Computed values

At the DFT-r2SCAN level, Ca2Pd6Sn (space group No. 12) shows an electric field gradient (EFG) Vzz at calcium nuclei of 1.06 ×10²¹ V/m², an asymmetry parameter η of the Ca EFG tensor of 0.11, a Ca quadrupolar coupling constant CQ (absolute value) of 1.05 MHz, a highest nuclear quadrupole resonance frequency of calcium of 0.225 MHz, an electric field gradient (EFG) Vzz at tin nuclei of -15.3 ×10²¹ V/m² and an asymmetry parameter η of the Sn EFG tensor of 0.13.
At the DFT-r2SCAN level, LaCo2SiC (space group No. 63) shows an electric field gradient (EFG) Vzz at lanthanum nuclei of -9.66 ×10²¹ V/m², an asymmetry parameter η of the La EFG tensor of 0.05, a La quadrupolar coupling constant CQ (absolute value) of 48.1 MHz, a highest nuclear quadrupole resonance frequency of lanthanum of 10.3 MHz, an electric field gradient (EFG) Vzz at cobalt nuclei of 4.51 ×10²¹ V/m² and an asymmetry parameter η of the Co EFG tensor of 0.37.